- Sc8C3S4F [No. 166]: DFT-r2SCAN E_hull 45 meV atom⁻¹, cohesive energy per atom 6.00 eV atom⁻¹, D(EF) 0.30 per eV per atom, band value of the electronic specific heat coefficient 11.2 mJ/(mol K²), density ρ 3.70 g cm⁻³
- Ti2CoRh [No. 225]: DFT-r2SCAN E_hull 23 meV atom⁻¹, cohesive energy per atom 5.47 eV atom⁻¹, D(EF) 0.66 per eV per atom, band value of the electronic specific heat coefficient 6.20 mJ/(mol K²), density ρ 7.55 g cm⁻³
- Zr2Ge [No. 140]: DFT-r2SCAN E_hull 0.0 meV atom⁻¹, cohesive energy per atom 5.89 eV atom⁻¹, D(EF) 0.46 per eV per atom, band value of the electronic specific heat coefficient 3.21 mJ/(mol K²), density ρ 7.05 g cm⁻³
- TlBaAsS4 [P21/m]: r²SCAN+rVV10 constant-volume heat capacity at 50 K 70.0 J/(mol K), constant-volume heat capacity at 100 K 112.7 J/(mol K), constant-volume heat capacity at 200 K 148.4 J/(mol K), constant-volume heat capacity at 298 K 161.0 J/(mol K), constant-volume heat capacity at 600 K 170.8 J/(mol K), constant-volume heat capacity at 1000 K 172.9 J/(mol K)
- Sc2FeCo5B2 [No. 127]: DFT-r2SCAN E_hull 2 meV atom⁻¹, cohesive energy per atom 5.28 eV atom⁻¹, D(EF) 0.20 per eV per atom, band value of the electronic specific heat coefficient 4.7 mJ/(mol K²), density ρ 6.94 g cm⁻³
- Be5Hf [No. 191]: DFT-PBEsol minimum optical phonon frequency ω_min at the Γ point (imaginary modes negative) 246.6 cm^-1, average linear CTE at 300 K 8.655 ×10⁻⁶ K⁻¹, Grüneisen constant γ at 300 K 1.239, constant-pressure heat capacity at 300 K 103.20 J/(mol K), absolute entropy at 298.15 K 84.54 J/(mol K)
- Nd4NI3Cl2 [No. 12]: r²SCAN+rVV10 (remark: 4f levels left out) E_hull 15 meV atom⁻¹, D(EF) 0.08 per eV per atom, band value of the electronic specific heat coefficient 1.8 mJ/(mol K²), density ρ 5.73 g cm⁻³, formation energy per atom including spin-orbit coupling -1.805 eV atom⁻¹
- Mn3As [No. 63]: DFT-r2SCAN constant-volume heat capacity at 50 K 27.2 J/(mol K), constant-volume heat capacity at 100 K 64.8 J/(mol K), constant-volume heat capacity at 200 K 88.4 J/(mol K), constant-volume heat capacity at 298 K 94.4 J/(mol K), constant-volume heat capacity at 600 K 98.4 J/(mol K), constant-volume heat capacity at 1000 K 99.2 J/(mol K)
- YRhP [No. 198]: DFT-r2SCAN E_hull 17 meV atom⁻¹, cohesive energy per atom 5.71 eV atom⁻¹, D(EF) 0.20 per eV per atom, band value of the electronic specific heat coefficient 1.41 mJ/(mol K²), density ρ 6.50 g cm⁻³
- CaAgAl [No. 187]: DFT-r2SCAN E_hull 56 meV atom⁻¹, cohesive energy per atom 3.13 eV atom⁻¹, D(EF) 0.50 per eV per atom, band value of the electronic specific heat coefficient 3.51 mJ/(mol K²), density ρ 4.23 g cm⁻³
- Ta5CoRu5Pt [No. 44], +6.75% shear strain between [010] and [001]: PBEsol+DMFT Sommerfeld parameter γ 27.04 mJ/(mol K²)
- Hf4Mn [No. 87]: DFT-r2SCAN E_hull 82 meV atom⁻¹, cohesive energy per atom 5.71 eV atom⁻¹, D(EF) 0.81 per eV per atom, band value of the electronic specific heat coefficient 9.50 mJ/(mol K²), density ρ 12.99 g cm⁻³, formation energy per atom including spin-orbit coupling 0.018 eV atom⁻¹
- AgSbO3 (silver metaantimonate) [No. 12]: DFT-r2SCAN constant-volume heat capacity at 50 K 25.0 J/(mol K), constant-volume heat capacity at 100 K 47.0 J/(mol K), constant-volume heat capacity at 200 K 78.0 J/(mol K), constant-volume heat capacity at 298 K 96.5 J/(mol K), constant-volume heat capacity at 600 K 116.0 J/(mol K), constant-volume heat capacity at 1000 K 121.5 J/(mol K)
- FePd6Pt3 [No. 11]: DFT-r2SCAN E_hull 39 meV atom⁻¹, cohesive energy per atom 4.72 eV atom⁻¹, D(EF) 1.01 per eV per atom, band value of the electronic specific heat coefficient 23.9 mJ/(mol K²), density ρ 14.34 g cm⁻³, formation energy per atom including spin-orbit coupling -0.093 eV atom⁻¹
- Er2Co3Ga9 [No. 63]: DFT-r2SCAN E_hull 0.0 meV atom⁻¹, D(EF) 0.35 per eV per atom, band value of the electronic specific heat coefficient 11.5 mJ/(mol K²), density ρ 8.90 g cm⁻³
- FeCo2Ni2 [No. 160], +1.5% biaxial strain in the (0001) plane: PBEsol+DMFT Sommerfeld parameter γ 80.60 mJ/(mol K²)
- AgZnCr4S8 [No. 216]: DFT-r2SCAN E_hull 12 meV atom⁻¹, cohesive energy per atom 3.92 eV atom⁻¹, D(EF) 0.47 per eV per atom, band value of the electronic specific heat coefficient 15.5 mJ/(mol K²), density ρ 4.14 g cm⁻³
- LaGa3B4O12 [No. 155], temperature: 300: PET-MAD, anharmonic (SCPH), at 300 K, on a structure that the potential relaxed and DFT didn't V(300 K) from SCPH with an ML potential 10.00 Å³/atom, lattice vibrational entropy at T = 300 K (SCPH, ML force field) 296 J/(mol K)
- amorphous Si62Al26Li12 oxide: r²SCAN+rVV10 (remark: a learned potential made the glass) phonon contribution to the entropy at 300 K 1.72 k_B per atom, zero-point vibrational energy 98.9 meV atom⁻¹
- Ni6PdPt12 [No. 148]: DFT-r2SCAN E_hull 44 meV atom⁻¹, cohesive energy per atom 5.35 eV atom⁻¹, D(EF) 1.10 per eV per atom, band value of the electronic specific heat coefficient 49.4 mJ/(mol K²), density ρ 17.42 g cm⁻³, formation energy per atom including spin-orbit coupling -0.073 eV atom⁻¹
- Ce2MgPd3Si4 [No. 115]: DFT-r2SCAN E_hull 43 meV atom⁻¹, cohesive energy per atom 4.88 eV atom⁻¹, D(EF) 0.47 per eV per atom, band value of the electronic specific heat coefficient 11.0 mJ/(mol K²), density ρ 6.62 g cm⁻³
- Sc4InC2As [No. 187]: DFT-r2SCAN E_hull 76 meV atom⁻¹, cohesive energy per atom 5.41 eV atom⁻¹, D(EF) 0.33 per eV per atom, band value of the electronic specific heat coefficient 6.32 mJ/(mol K²), density ρ 4.68 g cm⁻³
- Mg3RuZn8 [No. 156]: DFT-r2SCAN E_hull 30 meV atom⁻¹, cohesive energy per atom 2.09 eV atom⁻¹, D(EF) 0.18 per eV per atom, band value of the electronic specific heat coefficient 5.2 mJ/(mol K²), density ρ 6.45 g cm⁻³
- ZrNb4Ir5 [No. 123]: DFT-r2SCAN E_hull 56 meV atom⁻¹, cohesive energy per atom 7.31 eV atom⁻¹, D(EF) 0.81 per eV per atom, band value of the electronic specific heat coefficient 19.0 mJ/(mol K²), density ρ 14.62 g cm⁻³, formation energy per atom including spin-orbit coupling -0.607 eV atom⁻¹
- FeCoB2 [No. 26]: PBEsol+DMFT Sommerfeld parameter γ 17.040 mJ/(mol K²)
- Ti3CuO [No. 63]: DFT-r2SCAN E_hull 27 meV atom⁻¹, cohesive energy per atom 5.41 eV atom⁻¹, D(EF) 0.74 per eV per atom, band value of the electronic specific heat coefficient 8.75 mJ/(mol K²), density ρ 5.71 g cm⁻³
- BaMgZnIn2 [I-4m2]: DFT-r2SCAN E_hull 68 meV atom⁻¹, cohesive energy per atom 2.39 eV atom⁻¹, D(EF) 0.40 per eV per atom, band value of the electronic specific heat coefficient 4.70 mJ/(mol K²), density ρ 5.47 g cm⁻³
- Pd8ZnSe2 [No. 8]: DFT-r2SCAN E_hull 67 meV atom⁻¹, cohesive energy per atom 3.80 eV atom⁻¹, D(EF) 0.45 per eV per atom, band value of the electronic specific heat coefficient 11.7 mJ/(mol K²), density ρ 10.37 g cm⁻³
- Mg3Rh2Ga2 [R-3m]: DFT-r2SCAN E_hull 0.0 meV atom⁻¹, cohesive energy per atom 3.65 eV atom⁻¹, D(EF) 0.43 per eV per atom, band value of the electronic specific heat coefficient 7.07 mJ/(mol K²), density ρ 6.08 g cm⁻³
- Sr3SnTe4 [No. 65]: a learned potential, harmonic, at constant volume, on a structure that the potential relaxed and DFT didn't constant-volume heat capacity CV at 298 K (MLIP, harmonic approximation) 196.0 J/(mol K)
- Sr2Zn6Ge3 [No. 189]: DFT-r2SCAN E_hull 10 meV atom⁻¹, cohesive energy per atom 2.57 eV atom⁻¹, D(EF) 0.19 per eV per atom, band value of the electronic specific heat coefficient 4.8 mJ/(mol K²), density ρ 5.97 g cm⁻³
- Sc2MgS [No. 160]: DFT-r2SCAN E_hull 77 meV atom⁻¹, cohesive energy per atom 4.18 eV atom⁻¹, D(EF) 0.75 per eV per atom, band value of the electronic specific heat coefficient 7.08 mJ/(mol K²), density ρ 2.78 g cm⁻³